r²SCAN with spin–orbit coupling predicts that negative charge carriers (e⁻) in Ba$_{2}$GeSe$_{4}$ in P2$_{1}$/m has a Seebeck coefficient at 300 K (doping 1e+18 per cm³) of -442 μV/K, a Seebeck coefficient at 300 K (doping 1e+19 per cm³) of -255 μV/K, a Seebeck coefficient at 300 K (doping 1e+20 per cm³) of -120 μV/K and a Seebeck coefficient at 300 K (doping 1e+21 per cm³) of -25 μV/K.
r²SCAN+U predicts that Sr2NiIrO6 in P1 (remark: has imaginary modes) has a most imaginary phonon frequency of -48 cm-1 and a highest phonon frequency of 761 cm-1.
r2SCAN predicts that Li3Cr2US6 in C2/m has a nearest neighbours (Cr–S) of 2.49 Å, a nearest neighbours (Li–S) of 2.51 Å and a nearest neighbours (U–S) of 2.70 Å.
HSE06 predicts that Li$_{2}$Ta$_{4}$O$_{11}$ in R$\bar{3}$c has a calculated band gap of 5.0 eV.
r2SCAN gives Ga$_{6}$N$_{3}$P$_{2}$As in Pmm2 a volume of 16 Å³ per atom.
r2SCAN gives MgCoRh$_{2}$ in P4/mmm an absorption of a small sphere in water (400 to 700 nm) of 13 μm²/μm³ and an absorption of a small sphere in water (700 to 1350 nm) of 3.4 μm²/μm³.
r2SCAN gives La$_{5}$Ag$_{2}$Sn in I4/mcm a net magnetic moment of 0.1 μB per atom.
r2SCAN predicts that Hf$_{2}$Cr$_{4}$Si$_{5}$ in Ibam has a nearest neighbours (Si–Si) of 2.34 Å, a nearest neighbours (Cr–Si) of 2.39 Å and a nearest neighbours (Hf–Si) of 2.63 Å.
r2SCAN gives hafnium oxysulfide (HfOS) in P2$_{1}$3 a static dielectric constant of 15.
r²SCAN+rVV10 gives K$_{2}$YbMgAs$_{2}$ in P$\bar{4}$m2 a mean Bader charge (K) of 0.74 e, a mean Bader charge (Yb) of 1.29 e, a mean Bader charge (Mg) of 1.51 e and a mean Bader charge (As) of -2.14 e.
HSE06 gives TlIn$_{5}$S$_{6}$ in P2$_{1}$/m a calculated band gap of 1.6 eV.
r2SCAN gives TlTcF$_{6}$ in R$\bar{3}$m a magnetisation of 0.18 T.